[r²SCAN + spin-orbit coupling] LaYCu2O2Se2 (P4mm), electrons: thermoelectric power (TEP) at room temperature with doping of 1e+18 per cubic centimetre = -353 μV K⁻¹, thermoelectric power (TEP) at room temperature with doping of 1e+19 per cubic centimetre = -169 μV K⁻¹, thermoelectric power (TEP) at room temperature with doping of 1e+20 per cubic centimetre = -57 μV K⁻¹, thermoelectric power (TEP) at room temperature with doping of 1e+21 per cubic centimetre = -50 μV K⁻¹
[PET-OMat-S (machine-learned potential)] Rb4STe (R-3m): single-crystal elastic constant C44 = 7.40 GPa, VRH Poisson's ratio = 0.304, vL (polycrystal) = 2.657 km s⁻¹, isotropic aggregate VS = 1.410 km s⁻¹, Debye temperature (elastic) = 130.6 K
[r2SCAN] Tm2Ta3Ge4 (P21/c): average volume per atom = 18.2 Å³ per atom
[r²SCAN+rVV10] Na2ScInI6 (R3): main component Vzz of the EFG tensor at Sc = -0.011 ×10²¹ V/m², (Vxx − Vyy)/Vzz at the Sc site = 0.00, Sc quadrupolar coupling constant CQ (absolute value) = 0.056 MHz, max. NQR freq. (Sc) = 0.012 MHz, main component Vzz of the EFG tensor at In = 0.28 ×10²¹ V/m², (Vxx − Vyy)/Vzz at the In site = 0.00
[r2SCAN] Sc5ZnSn3 (P63/mcm): magnetization M = 0.00 μ_B/atom
[r2SCAN] EuCu (Pnma): Bader partial charge averaged over Eu sites = 1.06 e, Bader partial charge averaged over Cu sites = -1.06 e
[r2SCAN] Cu2BeSiS4 (I-42m): S c-axis RMS displacement at 298 K = 0.082 Å, rms displacement of S perpendicular to c at 298 K = 0.082 Å
[HSE06] Na4ThS4 (C2/m): calculated electronic band gap = 3.48 eV